Simulation summary

formula, space group, theory, result
nickel germanide, P2_13, GGA-PBEsol, unit-cell volume 101.2 Å³; number of atoms in the cell 8
Au, R-3m, GGA-PBEsol, unit-cell volume (hexagonal axes) 153.1 Å³; number of atoms in the cell 9
Ga2NP, P3m1, GGA-PBE, unit-cell volume (8 atoms) 128.8 Å³; volume per atom 16.10 Å³
Zn2SeTe, P3m1, r2SCAN+rVV10+SOC, unit-cell volume (8 atoms) 202.1 Å³; volume per atom 25.26 Å³
Ag4AuSn, C2, MACE-MPA-0 (machine-learned potential), unit-cell volume 227.1 Å³; number of formula units Z 2
NaSe, P-62m, r²SCAN, unit-cell volume 310.9 Å³; number of atoms in the cell 12
TiRh3, Pm-3m, r²SCAN, unit-cell volume 55.99 Å³; number of atoms in the cell 4
praseodymium oxysulfide, P-3m1, r²SCAN, unit-cell volume (Z = 1) 92.73 Å³
Zr2CoRuSi2, C2/m, GGA-PBEsol, unit-cell volume 181.5 Å³; number of formula units Z 2
monoclinic chromium(II) sulfide, -, SCAN, unit-cell volume 134.1 Å³; number of formula units Z 4
YBiOS2, Ima2, BLYP, unit-cell volume (Z = 4) 448.8 Å³; volume per atom 22.44 Å³
Cu3AsSe3, R3c, SevenNet-l3i5+D3(BJ) (machine-learned potential), "unit-cell volume (hexagonal axes, 42 atoms) 787.2 Å³"